According to r2SCAN, CaPt5Ge2 (space group Immm) has a bulk modulus of 167 GPa.

According to r2SCAN, Cu6IrO8Br (space group Fm-3m) has a gap slope with pressure of 1.1 meV/GPa, a theoretical gap slope with log volume of -0.19 eV, a theoretical least direct gap slope with log volume of -0.21 eV, a log moment slope with log volume of 0.20 and a hydrostatic bulk modulus of 175 GPa.

According to r2SCAN, Tl2C2O4 (space group P21/c) has a nearest neighbours (C–O) of 1.26 Å and a nearest neighbours (Tl–O) of 2.67 Å.

According to r2SCAN, Ta6Co16Si7 (space group Fm-3m) has a formation energy of -0.48 eV per atom.

According to r2SCAN, the InV2O5(100) surface (space group Cmcm) has a work function of 4.16 eV.

At the r2SCAN level, LiGa2Ge2 (space group P3m1) shows a volume of 19.5 Å³ per atom.

At the HISS level, RuRhZnSn (space group F-43m) shows a volume of 14.6 Å³ per atom.

At the r²SCAN+rVV10 level, Hg2InCl (space group Cmcm) shows a volume of 26.7 Å³ per atom.

At the r2SCAN level, Y17Al12 (space group I-43m) shows a unscreened plasma energy of free electrons of 1.13 eV, a lowest plasmon of 13.31 eV, a plasmonic quality −ε1/ε2 at 633 nm of 0.17, a sunlight absorbed by an opaque piece of 39 %, a daylight through a 10 nm film of 22 % and a mean interband ε2 from 800 to 2500 nm of 50.

At the PBEsol level, Au2Ag8Zn (space group C2/m) (remark: without LO-TO splitting) shows a highest zone-center phonon of 165 cm⁻¹.

At the G0W0+BSE level, K2HfCl2I4 (space group C2/m) (+1.2% uniaxial strain along [001]) shows a binding energy of the lowest direct exciton of 1.017 eV, an energy of the lowest bright exciton of 3.528 eV and a refractive index at 589 nm with excitons of 1.970.

At the HSE06 level, szomolnokite (FeSO4·H2O) shows a spin moment of Fe of 3.48 μB.

At the r2SCAN level, HfZr2In (space group P4/mmm) shows a states at the Fermi level per eV per atom of its element (Hf 5d) of 0.56, a states at the Fermi level per eV per atom of its element (Zr 4d) of 1.06, a states at the Fermi level per eV per atom of its element (In 5s) of 0.059 and a states at the Fermi level per eV per atom of its element (In 5p) of 0.43.

At the r²SCAN+U level, nickelous sulfate (space group Pnma) shows a magnetic moment of 0.00 μB per atom.

According to r2SCAN, LaIr2GaSi (space group I4mm) has a bulk modulus of 142 GPa.

According to r²SCAN+rVV10, Tl2UNpS6 (space group P2_1/c) has an electrons per atom (filled shells, Np 6d) of 2.3, an electrons per atom (filled shells, Np 5f) of 3.9, a band centre from the valence band top (filled shells, Np 5f) of -1.07 eV, an electrons per atom (filled shells, S 3p) of 4.3 and a band centre from the valence band top (filled shells, S 3p) of -2.20 eV.